Calculated properties

CsInWO4BrCl in #64 by Boltzmann equation in r2SCAN -> fraction of the phonon thermal conductivity carried by interband tunneling at 300 K (r2SCAN BTE) 33.56 %, highest-to-lowest directional ratio of lattice thermal conductivity κl at 300 K obtained by solving the BTE with r2SCAN force constants 2.95, minimum principal component of κph(300 K) from the BTE at the r²SCAN level 0.30 W/m·K, average phonon broadening relative to mode frequency at 300 K from the BTE with the r2SCAN functional 6.46 %, average lattice thermal conductivity at 300 K (r2SCAN) 0.68 W/m·K
BeAl2SiO6 in Pnma by Boltzmann equation in r2SCAN -> fraction of the phonon thermal conductivity carried by interband tunneling at 300 K (r2SCAN BTE) 5.01 %, highest-to-lowest directional ratio of lattice thermal conductivity κl at 300 K obtained by solving the BTE with r2SCAN force constants 1.34, lowest directional κL at 300 K (r2SCAN) 15.7 W/m·K, average phonon broadening relative to mode frequency at 300 K from the BTE with the r2SCAN functional 0.76 %, lattice thermal conductivity (κxx + κyy + κzz)/3 at 300 K (r2SCAN, BTE) 17.55 W/m·K
CaGe2O5 in #2 by Boltzmann equation in r2SCAN -> fraction of the phonon thermal conductivity carried by interband tunneling at 300 K (r2SCAN BTE) 6.93 %, highest-to-lowest directional ratio of lattice thermal conductivity κl at 300 K obtained by solving the BTE with r2SCAN force constants 1.41, minimum principal component of κph(300 K) from the BTE at the r²SCAN level 6.39 W/m·K, average phonon broadening relative to mode frequency at 300 K from the BTE with the r2SCAN functional 1.69 %, lattice thermal conductivity (κxx + κyy + κzz)/3 at 300 K (r2SCAN, BTE) 7.56 W/m·K, r2SCAN orientationally averaged lattice thermal conductivity κ_lat for 20 nm grains at 300 K 3.63 W/m·K
Ca3VN3 in Cmcm by Boltzmann equation in r2SCAN -> fraction of the phonon thermal conductivity carried by interband tunneling at 300 K (r2SCAN BTE) 5.10 %, highest-to-lowest directional ratio of lattice thermal conductivity κl at 300 K obtained by solving the BTE with r2SCAN force constants 1.48, minimum principal component of κph(300 K) from the BTE at the r²SCAN level 6.65 W/m·K, average phonon broadening relative to mode frequency at 300 K from the BTE with the r2SCAN functional 1.46 %, average lattice thermal conductivity at 300 K (r2SCAN) 8.27 W/m·K
Ag2ZnSiTe4 in #82 by Boltzmann equation in r2SCAN -> fraction of the phonon thermal conductivity carried by interband tunneling at 300 K (r2SCAN BTE) 6.85 %, highest-to-lowest directional ratio of lattice thermal conductivity κl at 300 K obtained by solving the BTE with r2SCAN force constants 1.06, minimum principal component of κph(300 K) from the BTE at the r²SCAN level 1.21 W/m·K, mean relative phonon linewidth at 300 K (r2SCAN) 3.8 %, lattice thermal conductivity (κxx + κyy + κzz)/3 at 300 K (r2SCAN, BTE) 1.26 W/m·K
Ca2GeO4 in #14 by Boltzmann equation in r2SCAN -> fraction of the phonon thermal conductivity carried by interband tunneling at 300 K (r2SCAN BTE) 33.27 %, highest-to-lowest directional ratio of lattice thermal conductivity κl at 300 K obtained by solving the BTE with r2SCAN force constants 1.24, lowest directional κL at 300 K (r2SCAN) 2.03 W/m·K, average phonon broadening relative to mode frequency at 300 K from the BTE with the r2SCAN functional 3.83 %, lattice thermal conductivity (κxx + κyy + κzz)/3 at 300 K (r2SCAN, BTE) 2.24 W/m·K; vs measured: Ca2GeO4 (cunyite, Pnma): thermal conductivity = 0.03 W/(cm K), or 3 W/(m K) (298 K, Cr4+-doped laser crystal)
RhGeTe in Pbca by Boltzmann equation in r2SCAN -> fraction of the phonon thermal conductivity carried by interband tunneling at 300 K (r2SCAN BTE) 1.19 %, highest-to-lowest directional ratio of lattice thermal conductivity κl at 300 K obtained by solving the BTE with r2SCAN force constants 1.51, minimum principal component of κph(300 K) from the BTE at the r²SCAN level 9.19 W/m·K, average phonon broadening relative to mode frequency at 300 K from the BTE with the r2SCAN functional 0.31 %, lattice thermal conductivity (κxx + κyy + κzz)/3 at 300 K (r2SCAN, BTE) 11.54 W/m·K
Rb2MgTe2 in #72 by Boltzmann equation in r2SCAN -> fraction of the phonon thermal conductivity carried by interband tunneling at 300 K (r2SCAN BTE) 12.50 %, highest-to-lowest directional ratio of lattice thermal conductivity κl at 300 K obtained by solving the BTE with r2SCAN force constants 2.09, minimum principal component of κph(300 K) from the BTE at the r²SCAN level 0.49 W/m·K, average phonon broadening relative to mode frequency at 300 K from the BTE with the r2SCAN functional 3.32 %, average lattice thermal conductivity at 300 K (r2SCAN) 0.701 W/m·K
ScAlCO in #186 by Boltzmann equation in r2SCAN -> fraction of the phonon thermal conductivity carried by interband tunneling at 300 K (r2SCAN BTE) 0.59 %, highest-to-lowest directional ratio of lattice thermal conductivity κl at 300 K obtained by solving the BTE with r2SCAN force constants 1.17, minimum principal component of κph(300 K) from the BTE at the r²SCAN level 23.81 W/m·K, average phonon broadening relative to mode frequency at 300 K from the BTE with the r2SCAN functional 0.93 %, lattice thermal conductivity (κxx + κyy + κzz)/3 at 300 K (r2SCAN, BTE) 26.45 W/m·K
Mn7(PO4)6 in P-1 by Boltzmann equation in r2SCAN -> fraction of the phonon thermal conductivity carried by interband tunneling at 300 K (r2SCAN BTE) 51.74 %, average phonon broadening relative to mode frequency at 300 K from the BTE with the r2SCAN functional 5.18 %